Crystal  Space group  System  Method  Remark  Result
ordered In0.6Al0.4As0.2Sb0.8  I-4m2, #119  substitutional S on the As site, substitution level 1/5  DFT-LDA  -  computed energy of the lowest unoccupied state relative to the highest occupied state 0.000 eV
Hg5Be2Te7  Cm, #8  neutral Hg-site vacancy (site 4 of 5), 42-atom simulation cell  DFT-LDA  -  computed energy of the lowest unoccupied state relative to the highest occupied state 0.000 eV
SrRbSb  P4/nmm, #129  substitutional Si on the Sb site, substitution level 1/8  r2SCAN meta-GGA  -  computed energy of the lowest unoccupied state relative to the highest occupied state 0.435 eV
MoO2Cl2  Cc  neutral Cl vacancy (site 2 of 2), 30-atom cell  HISS  -  computed energy of the lowest unoccupied state relative to the highest occupied state 2.260 eV; total spin magnetic moment of the cell 1 μ_B
thortveitite-type Y2Si2O7  -  substitutional vanadium on the Si site, substitution level 1/6  r2SCAN meta-GGA  -  computed energy of the lowest unoccupied state relative to the highest occupied state 0.816 eV
monoclinic NbInO4  -  substitutional Lu on the Nb site, substitution level 1/4  DD-RSH-CAM  -  computed energy of the lowest unoccupied state relative to the highest occupied state 3.428 eV; total spin magnetic moment of the cell 2 μ_B; maximum local spin moment 0.871 μ_B
Cd2Sr3P4  C2/m, #12  -  r2SCAN meta-GGA  -  computed energy of the lowest unoccupied state relative to the highest occupied state 0.000 eV
ordered Sc0.25In0.125Al0.625N  Pm, #6  neutral N-site vacancy (site 4 of 8), 32-atom simulation cell  GGA-PBEsol  -  computed energy of the lowest unoccupied state relative to the highest occupied state 0.000 eV
Rb2PuO2Cl4  C2/m  N substituting for O, 25% N  r2SCAN0  -  computed energy of the lowest unoccupied state relative to the highest occupied state 3.075 eV; total spin magnetic moment of the cell 3 μ_B; maximum local spin moment 2.306 μ_B
CoRb2I4  P21/m, #11  neutral I self-interstitial, 28-atom simulation cell  HSE06 hybrid DFT  -  computed energy of the lowest unoccupied state relative to the highest occupied state 1.238 eV; total spin magnetic moment of the cell 11 μ_B; maximum local spin moment 2.574 μ_B
Pb2Sn2Se3Te  Pmmm  Bi substituting for Sn, 1 in 8  optPBE-vdW  -  computed energy of the lowest unoccupied state relative to the highest occupied state 0.000 eV
ordered Sr0.5Ca0.5TiN2  P4mm, #99  neutral Sr self-interstitial, 32-atom simulation cell  PBEsol0  -  computed energy of the lowest unoccupied state relative to the highest occupied state 0.000 eV
MgSc4ZnO8  R3m  neutral Sc vacancy (6-fold site), 28-atom cell  DD-r2SCANH  -  computed energy of the lowest unoccupied state relative to the highest occupied state 2.912 eV; total spin magnetic moment of the cell 3 μ_B; maximum local spin moment 0.856 μ_B
thortveitite-type In2Si2O7  -  substitutional As on the O site (site 3 of 3), substitution level 1/28  DFT-LDA  -  computed energy of the lowest unoccupied state relative to the highest occupied state 0.388 eV
CdO  R3m, #160  substitutional Cu on the Cd site (site 2 of 3), substitution level 1/21  r2SCAN+D3(BJ)  -  computed energy of the lowest unoccupied state relative to the highest occupied state 0.000 eV
GdAlO3 perovskite  Pnma  As substituting for Al, 1 in 8  HSE06 hybrid DFT  -  computed energy of the lowest unoccupied state relative to the highest occupied state 4.560 eV; total spin magnetic moment of the cell 56 μ_B; maximum local spin moment 6.938 μ_B
GeSi5  R3  neutral Si vacancy (site 5 of 6), 48-atom cell  DFT-LDA  -  computed energy of the lowest unoccupied state relative to the highest occupied state 0.000 eV
CdAs2  I4122, #98  substitutional Nb on the Cd site, substitution level 1/8  DFT-LDA  doubtful: the moment doesn't fit the electron count, so bands are partly filled on this k-mesh  computed energy of the lowest unoccupied state relative to the highest occupied state 0.000 eV
USb2O6  C2/m  neutral O vacancy (next to 1 Sb), 36-atom cell  DD-r2SCANH  -  computed energy of the lowest unoccupied state relative to the highest occupied state 1.631 eV
ordered In0.375Ga0.5Al0.125N  R3m, #160  neutral In-site vacancy (site 3 of 3), 48-atom simulation cell  GGA-PBEsol  -  computed energy of the lowest unoccupied state relative to the highest occupied state 0.000 eV
SnGe7Si4  Pm  neutral Ge vacancy (site 2 of 7), 24-atom cell  HSE06 hybrid DFT  -  computed energy of the lowest unoccupied state relative to the highest occupied state 0.000 eV
In4NAs3  P21, #4  substitutional Cd on the In site (site 2 of 4), substitution level 1/16  HSE06 hybrid DFT  -  computed energy of the lowest unoccupied state relative to the highest occupied state 0.000 eV
BaZnSe2  P42/m  Sb substituting for Zn, 1 in 8  r2SCAN+rVV10  -  computed energy of the lowest unoccupied state relative to the highest occupied state 0.648 eV
ordered AlP0.8Sb0.2  I-4, #82  neutral Sb-site vacancy, 40-atom simulation cell  DD-r2SCANH  -  computed energy of the lowest unoccupied state relative to the highest occupied state 1.154 eV; total spin magnetic moment of the cell 1 μ_B; maximum local spin moment 0.060 μ_B